{"compound": "MnP-type PtGe", "space_group": "Pnma, no. 62", "method": "r²SCAN, for its lowest face", "γs [J m⁻²]": 0.96, "Φ [eV]": 4.80}
{"compound": "hexagonal Hf₄C₃As", "space_group": "P6₃/mmc, no. 194", "method": "r²SCAN, for its lowest face", "γs [J m⁻²]": 1.96, "Φ [eV]": 5.61}